{"compound": "MnPd4", "space_group": "No. 87", "method": "DFT (r2SCAN)", "resistivity times mean free path along worst axis [×10⁻¹⁶ Ω m²]": 16.2}
{"compound": "CHf4NSn2", "space_group": "No. 164", "method": "DFT (r2SCAN)", "resistivity times mean free path along worst axis [×10⁻¹⁶ Ω m²]": 38.1}
{"compound": "La2Pt8Sn", "space_group": "No. 38", "method": "DFT (r2SCAN)", "resistivity times mean free path along worst axis [×10⁻¹⁶ Ω m²]": 28.3}
{"compound": "AcNa2PaSe4", "space_group": "No. 10", "method": "r2SCAN+rVV10", "resistivity times mean free path along worst axis [×10⁻¹⁶ Ω m²]": 520}